Ga<sub>8</sub>NP<sub>7</sub> (R3), neutral V<sub>Ga</sub> (site 4 of 4), 32-atom cell, from the pure elements by DFT-r2SCAN → formation enthalpy 4.08 eV
Cd<sub>3</sub>Se<sub>4</sub>TeZn<sub>2</sub> (Imm2), neutral Te<sub>Cd</sub> (next to 2 Se and 2 Te), 30-atom cell, from the pure elements by DFT (LDA) (remark: doubtful: it includes the strain energy of another functional's geometry) → formation enthalpy 2.09 eV
Mo<sub>3</sub>Ru (Pm-3n), neutral V<sub>Mo</sub>, 32-atom cell, Ru-rich by DFT-HSE06 (remark: doubtful: it includes the strain energy of another functional's geometry) → formation enthalpy 2.85 eV
CScSnZr (P-6m2), neutral Sn<sub>i</sub>, 32-atom cell, from the pure elements by DFT-HSE06 (remark: doubtful: it includes the strain energy of another functional's geometry) → formation enthalpy 4.23 eV
Ge<sub>3</sub>Si<sub>8</sub>Sn<sub>5</sub> (P1), neutral V<sub>Si</sub> (site 6 of 8), 32-atom cell, from the pure elements by DFT-PBEsol (remark: doubtful: a label or description may not fit the structure that was computed) → formation enthalpy 1.27 eV
AlB<sub>2</sub>Fe<sub>2</sub> MAB phase, neutral V<sub>Fe</sub>, Fe-rich by DFT-r2SCAN → formation enthalpy 1.59 eV
NbO<sub>3</sub>Pb (Pm-3m), neutral V<sub>Pb</sub>, 40-atom cell, from the pure elements by DFT-PBEsol → formation enthalpy -1.64 eV
HfTe<sub>6</sub>TiZr (P3m1), neutral Zr<sub>i</sub>, 36-atom cell, from the pure elements by rVV10 → formation enthalpy -0.67 eV
C<sub>12</sub>H<sub>8</sub>CdN<sub>8</sub>S<sub>2</sub> (P-1), neutral V<sub>C</sub>, site 2i at 0.46 0.51 0.35, C-rich by r²SCAN+rVV10 → formation enthalpy 1.14 eV
O<sub>14</sub>PdPt<sub>3</sub>Sc<sub>4</sub> (Pmna), neutral V<sub>O</sub>, O-rich by DFT-r2SCAN → formation enthalpy 2.34 eV
PPd<sub>8</sub>Zn<sub>2</sub> (P4/mmm), neutral V<sub>P</sub>, 44-atom cell, from the pure elements by GAM (remark: doubtful: it includes the strain energy of another functional's geometry) → formation enthalpy 2.89 eV
InS<sub>3</sub>Y (P2<sub>1</sub>/m), neutral V<sub>S</sub>, S-rich by HSE06+D3 → formation enthalpy 2.41 eV
Mg<sub>2</sub>Pt<sub>5</sub>Sb (Pbam), neutral Mg<sub>Sb</sub>, 32-atom cell, from the pure elements by DFT-PBEsol → formation enthalpy -1.04 eV
BaSn<sub>2</sub>Zn<sub>2</sub> (P4/nmm), neutral V<sub>Sn</sub>, site 2b at 0.75 0.25 0.5, Sn-rich by DFT-r2SCAN → formation enthalpy 0.85 eV
Cd<sub>5</sub>Se<sub>8</sub>Zn<sub>3</sub> (P3m1), neutral V<sub>Se</sub> (site 4 of 8), 48-atom cell, from the pure elements by MACE-MPA-0 (machine-learned potential) → formation enthalpy 2.58 eV
BaO<sub>12</sub>Sr<sub>3</sub>Ti<sub>4</sub> (I4mm), neutral V<sub>Ba</sub>, Ba-rich by DFT-r2SCAN → formation enthalpy 9.01 eV
Na<sub>4</sub>NiO<sub>6</sub>Te (P-1), neutral V<sub>Na</sub> (site 1 of 5), 48-atom cell, from the pure elements by r²SCAN+rVV10 (remark: doubtful: it includes the strain energy of another functional's geometry) → formation enthalpy 3.33 eV
MoNbTaP3 (Cm), neutral molybdenum-on-tantalum antisite, relative to the pure elements, supercell of 36 atoms by DFT-r2SCAN → formation enthalpy 0.68 eV
Ag<sub>12</sub>InSn<sub>3</sub> (P4/mmm), neutral V<sub>Sn</sub> (site 1 of 2), 32-atom cell, from the pure elements by DFT-HSE06 (remark: doubtful: it includes the strain energy of another functional's geometry) → formation enthalpy 0.53 eV
BaS<sub>6</sub> (Pbca), neutral V<sub>Ba</sub>, Ba-rich by r²SCAN+rVV10 → formation enthalpy 6.34 eV
CuAu-ordered InGaSb2 (P-4m2), neutral In vacancy, In-rich by r²SCAN+rVV10 → formation enthalpy 2.04 eV
FeK<sub>2</sub>O<sub>7</sub>P<sub>2</sub> (P-42<sub>1</sub>m), neutral V<sub>K</sub>, K-rich by r²SCAN+U → formation enthalpy 4.21 eV
CuHo2S (Cmcm), neutral copper vacancy, Cu-rich limit by DFT-r2SCAN → formation enthalpy 1.14 eV
BLaNNi (P4/nmm), neutral V<sub>La</sub>, La-rich by DFT-r2SCAN → formation enthalpy 3.83 eV